First-principles data

HSEsol run on Al2SbP (P-4m2) finished: unit cell volume (4 atoms) = 96.76 Å³, volume per atom = 24.19 Å³
DFT-r2SCAN run on AgCu2Se2 (P-421m) finished: conventional cell volume (Z = 2) = 189.1 Å³
sX-LDA run on K4Na2PBi (P-6m2) finished: conventional cell volume (8 atoms) = 265.6 Å³
DFT-r2SCAN run on CoCuSn2 (P-3m1) finished: unit cell volume (Z = 1) = 70.30 Å³, volume per atom = 17.57 Å³
r2SCAN+U run on ZnVBrCl3 (Pmc21) finished: volume of the conventional unit cell = 309.8 Å³, number of formula units Z = 2
DFT (LDA) run on AgAl (P42/mmc) finished: cell volume = 125.5 Å³, number of atoms in the cell = 8, volume per atom = 15.69 Å³
EAM (force field) run on TaAg3Al2 (P63/mmc) (remark: doubtful: it relaxed to a cell whose proportions differ from the given one's by over 8%) finished: cell volume (12 atoms) = 215.7 Å³
DFT-r2SCAN run on KCNS (Pbcm) finished: cell volume = 334.5 Å³, number of atoms in the cell = 16
MACE-MPA-0 (machine-learned potential) run on Ba2ZnUO6 (Fm-3m) finished: volume of the unit cell (40 atoms) = 616.1 Å³, volume per atom = 15.40 Å³
PET-MAD-S 1.6 (machine-learned potential) run on InScAl2N4 (I-4) finished: conventional cell volume = 200.6 Å³, number of atoms in the cell = 16, volume per atom = 12.54 Å³
AM05 run on Ba4S3O (P-43m) finished: unit cell volume = 299.7 Å³, number of atoms in the cell = 8
r2SCAN+rVV10 run on KY(C2O4)2·4H2O (I41/a) finished: unit cell volume = 1134 Å³, number of formula units Z = 4
DFT-PBEsol run on Ba2SnZrO6 (P4/mmm) finished: unit cell volume (Z = 1) = 142.9 Å³
DFT-r2SCAN run on RbAuF6 (R-3) finished: cell volume (hexagonal axes, 24 atoms) = 375.3 Å³
PET-OMAD-S (machine-learned potential) run on Ru3Zr2Si (P-3m1) finished: unit-cell volume = 91.73 Å³, number of formula units Z = 1
DFT (LDA) run on zinc-blende MgSe (F-43m) finished: unit cell volume = 202.6 Å³, number of formula units Z = 4
DFT-PBEsol run on GeC2Si5 (I-4) finished: unit-cell volume = 233.9 Å³, number of formula units Z = 2
PET-MAD-S 1.6 (machine-learned potential) run on B4PBiSb2 (R3m) finished: volume of the conventional unit cell (hexagonal axes, Z = 3) = 408.1 Å³, volume per atom = 17.00 Å³
DFT-r2SCAN run on La3MgNi3 (Cmcm) finished: unit cell volume = 622.7 Å³, number of atoms in the cell = 28, volume per atom = 22.24 Å³
MACE-MPA-0 (machine-learned potential) run on Ru3PtCu2Al2 (Fmmm) finished: conventional cell volume (32 atoms) = 426.8 Å³
DFT-r2SCAN run on MgY2O4 (I4/mmm) finished: volume of the unit cell (Z = 2) = 166.6 Å³
PET-OMat-S (machine-learned potential) run on ZrNiGe4 (P4/mmm) finished: unit cell volume = 108.7 Å³, number of formula units Z = 1
DFT-r2SCAN run on Ti2Ir (Fd-3m) finished: cell volume = 1577 Å³, number of atoms in the cell = 96
DFT-r2SCAN run on ScHfN2 (P4/mmm) finished: cell volume = 45.68 Å³, number of formula units Z = 1
DFT-HSE06 run on Ag2HgSiO4 (I-4) finished: volume of the unit cell = 220.2 Å³, number of atoms in the cell = 16
rigid-ion Morse (force field) run on Ba2Ti2SnO8 (C2/m) finished: cell volume (Z = 2) = 403.1 Å³
PET-OMat-S (machine-learned potential) run on CoPt2Pd (P4/mmm) finished: volume of the conventional unit cell = 57.76 Å³, number of atoms in the cell = 4
PET-MAD-S 1.6+D3(BJ) (machine-learned potential) run on In6TeSe2S3 (Cm) finished: cell volume (24 atoms) = 691.3 Å³
AM05 run on B2 LuAu (Pm-3m) finished: cell volume V (2 atoms) = 41.95 Å³
r2SCAN+rVV10 run on Sr2Ca2As2O (I4/mmm) finished: unit cell volume = 339.5 Å³, number of atoms in the cell = 14, volume per atom = 24.25 Å³
DFT-PBEsol run on In2AuSb3 (Cc) finished: cell volume = 781.1 Å³, number of formula units Z = 4
MACE-MPA-0 (machine-learned potential) run on TaNbN2 (Pmm2) finished: volume of the conventional unit cell (4 atoms) = 43.62 Å³